Crystal & Symmetry & Case & Theory & Remark & Result & experimental value \\
\hline
SrScRu$_{2}$Ge$_{2}$ & No. 99 & - & DFT-PBEsol & - & DOS within ~0.2 eV of E$_{F}$ 0.591 states/eV per atom; isotropic shear modulus μ (Hill approximation) 35.40 GPa; polycrystalline Young's modulus (Hill) 89.80 GPa; elastic stiffness c11 161.7 GPa; elastic stiffness c12 50.67 GPa; elastic stiffness c13 41.79 GPa & - \\
Fe$_{2}$Co$_{4}$AlSi & No. 166 & - & DFT-r2SCAN & - & unscreened free-electron (Drude) plasma energy 5.54 eV; unscreened plasma energy (minimum over polarisation directions) 5.16 eV; lowest volume plasmon energy E$_{p}$ 1.27 eV; extent of the optically clear region above the plasmon energy 0.00 eV; total solar absorptance of an opaque surface 41 %; T$_{vis}$ of a 10 nm film 11 % & - \\
La$_{2}$PdPtSn$_{4}$ & No. 6 & - & DFT-r2SCAN & - & interband ε$_{2}$ at 3 eV 15; interband ε$_{2}$ at 5 eV 8.3 & - \\
C$_{16}$H$_{8}$F$_{2}$N$_{2}$O$_{2}$ & No. 14 & - & r2SCAN+rVV10 & - & n-type DOS effective mass 9.9 m₀; effective density of states for electrons at room temperature 7.8e+20 cm^-3; energy separation to the next conduction band 0.00 eV; effective hole mass 4.7 m₀; density of states effective mass of holes 6.9 m₀; effective valence band density of states (300 K) 4.5e+20 cm^-3 & - \\
ScGa$_{2}$ & No. 65 & - & DFT-r2SCAN & - & real dielectric function ε$_{1}$(633 nm) -4.0; imaginary permittivity ε″ at 633 nm 29 & - \\
Na2ZrSe3 & C2/m & - & DFT-r2SCAN & - & Se a-axis RMS displacement at 298 K 0.100 angstrom; b-axis RMS displacement of Se at 298 K 0.100 angstrom; rms vibrational amplitude of selenium in the c direction at 298 K 0.100 angstrom & - \\
ordered Ga$_{0.5}$Al$_{0.5}$P & No. 166 & - & DFT-r2SCAN & - & lowest zone-center optical phonon frequency (negative if imaginary) 68.14 1/cm & - \\
Pt$_{4}$Ag & No. 139 & - & DFT-r2SCAN & - & Pt 5d orbital occupancy per atom 9.0; DOS-weighted average of E − E$_{F}$ over occupied Pt 5d states -3.19 eV; Ag 4d orbital occupancy per atom 9.8; DOS-weighted average of E − E$_{F}$ over occupied Ag 4d states -4.33 eV & - \\
La$_{2}$Ag$_{3}$Zn & No. 8 & - & DFT (LDA) & doubtful: it includes the strain energy of another functional's geometry & heat of formation -0.31 eV per atom & - \\
Ge2Te2Se & Cmc21 & - & DFT-PBEsol & - & atomic volume 25.3 A^3/atom & - \\
TlCeCu$_{2}$F$_{8}$ & No. 97 & - & r2SCAN+U & - & absolute value of the spin moment μ$_{S}$ at the Ce site (SOC included) 0.78 Bohr magnetons; absolute value of the spin moment μ$_{S}$ at the Cu site (SOC included) 0.71 Bohr magnetons; net spin moment with SOC 1.01 μB per formula unit & - \\
Sr$_{3}$Cu$_{2}$Ga$_{4}$ & No. 12 & (001) face, terminated by Ga over Sr & DFT-r2SCAN & - & surface energy per unit area 0.77 J/m² & - \\
tetragonal CaTiO$_{3}$ & - & - & r2SCAN0 & - & computed bandgap 4.89 eV & CaTiO3 (orthorhombic perovskite, Pnma): band gap = 3.46 eV \\
BaSi$_{6}$ON$_{8}$ & No. 44 & $\mathrm{Mn_{Si}}$ center, site 8e at 0.2 0.34 0.97 & r2SCAN with HSE06 band edges & - & unpaired electron count at charge +1 2; unpaired electron count at charge 0 3; unpaired electron count at charge -1 4; unpaired electron count at charge -2 5; unpaired electron count at charge -3 4 & - \\
ScCrOS$_{2}$ & No. 62 & - & DFT-r2SCAN & - & largest atomic magnetic moment 2.44 Bohr magnetons; magnetization 0.00 T; energy gain of the FM state over the most stable alternative spin configuration -2 meV per magnetic atom & - \\
NaMn(SeO$_{4}$)$_{2}$ & No. 12 & - & DFT-r2SCAN & - & atomic volume 13.1 A^3/atom & - \\
Ag$_{5}$Br$_{5}$F$_{2}$ & No. 12 & - & DFT-HSE06 & - & largest sphere-integrated Ag moment magnitude 0.32 Bohr magnetons; largest sphere-integrated Br moment magnitude 0.23 Bohr magnetons & - \\
PbZrO$_{3}$ & No. 74 & electrons in the conduction band & r2SCAN with spin–orbit coupling & - & absolute Seebeck coefficient S(T = 600 K) at doping level N = 1e+18 cm⁻³ -461 uV/K; absolute Seebeck coefficient S(T = 600 K) at doping level N = 1e+19 cm⁻³ -267 uV/K; absolute Seebeck coefficient S(T = 600 K) at doping level N = 1e+20 cm⁻³ -104 uV/K & - \\
Tm$_{3}$Fe$_{4}$Ge$_{4}$ & No. 71 & (011) face, terminated by Tm over Fe & DFT-r2SCAN & - & vacuum work function 3.32 eV & - \\
Cs$_{2}$NaSnSb$_{2}$ & No. 72 & - & DFT-HSE06 & - & computed bandgap 0.00 eV & - \\
Sc2Cr4Zn3C3 & C2/c & - & DFT-r2SCAN & - & maximum ρλ over the transport axes 101 ×10⁻¹⁶ Ω m² & - \\
Li$_{6}$Sr$_{2}$Al & No. 12 & - & r2SCAN+rVV10 & - & heat of formation -0.04 eV per atom & - \\
Ca2Mg3Ga & R-3m & - & DFT-r2SCAN & - & K$_{0}$ 36 GPa & - \\
Cu2ZnSiS4 & Pc & (010) surface, atoms: as cut & HSE06, as a correction to r2SCAN+rVV10 & - & surface ionization energy I from DFT-HSE06 5.26 eV; surface EA (HSE06) 2.16 eV & - \\
Sc$_{2}$Pt$_{4}$SnSi & No. 38 & - & DFT-r2SCAN & - & electric field gradient V$_{zz}$ at Sn 13.6 ×10²¹ V/m²; tin electric field gradient (EFG) asymmetry parameter 0.36; electric field gradient V$_{zz}$ at Si -1.93 ×10²¹ V/m²; silicon electric field gradient (EFG) asymmetry parameter 0.63 & - \\
La2FeAuN & P4/mmm & - & DFT-r2SCAN & - & density of states at the Fermi level with spin-orbit coupling 0.56 per eV per atom & - \\
TlPF$_{6}$ & No. 166 & -0.8% biaxial strain in the (0001) plane & DD-r2SCANH & - & computed bandgap 9.65 eV & - \\
CdMoSbO$_{6}$ & No. 102 & - & r2SCAN+U & - & maximum sphere-projected spin moment 0.54 Bohr magnetons; average spin splitting in the highest 1 eV of occupied states 0.053 eV; average spin splitting within 1 eV above the conduction band minimum 0.078 eV; energy of the lowest competing magnetic order relative to the lowest altermagnetic order 0.8 meV per magnetic atom & - \\
Hf$_{3}$ZrSe$_{6}$Te$_{2}$ & No. 8 & 2D sheet, 2 layers & rVV10 & - & cleaving energy 0.40 J/m² & - \\
ScNiRuAl & Pmmm & - & DFT-r2SCAN & - & Sc 3d partial density of states at the Fermi level per eV per Sc atom 0.24; Ni 3d partial density of states at the Fermi level per eV per Ni atom 0.14; Ru 4d partial density of states at the Fermi level per eV per Ru atom 0.13; Al 3p partial density of states at the Fermi level per eV per Al atom 0.14 & - \\
La$_{2}$Pt$_{4}$Sn$_{3}$Sb & No. 115 & - & DFT-r2SCAN & - & La 5d partial density of states at the Fermi level per eV per La atom 0.78; La 4f partial density of states at the Fermi level per eV per La atom 0.13; Pt 5d partial density of states at the Fermi level per eV per Pt atom 0.29; Sn 5s partial density of states at the Fermi level per eV per Sn atom 0.062; Sn 5p partial density of states at the Fermi level per eV per Sn atom 0.42; Sb 5s partial density of states at the Fermi level per eV per Sb atom 0.085 & - \\
Ni$_{2}$CoTeO$_{6}$ & No. 146 & - & r2SCAN+U & - & isochoric specific heat capacity (298 K) 0.471 J/g·K & - \\